Calculated properties

Formula & Space group & Method & Result \\
\hline
rhombohedral KNa2UBr6 & R3, No. 146 & HSE06 & max. abs. magnetic moment per U atom (within atomic spheres) 2.79 μB \\
Li$_4$Mn$_3$Fe(BO$_3$)$_4$ & P1 & HSE06 & max. abs. magnetic moment per Mn atom (within atomic spheres) 4.14 μB; max. abs. magnetic moment per Fe atom (within atomic spheres) 3.37 μB \\